{"compound": "monoclinic Na2NiGaO4", "space_group": "P2/m", "method": "r2SCAN+U", "electron effective mass [m0]": 1.70}
{"compound": "monoclinic In2O3", "space_group": "C2/m", "system": "at 15 gigapascals", "experimental value": "In2O3 (bixbyite, Ia-3) at ambient pressure: band gap = 2.7 eV (indirect, from optical absorption, approximate)", "method": "hybrid DFT (HSE06)", "computed band-gap energy [eV]": 2.56}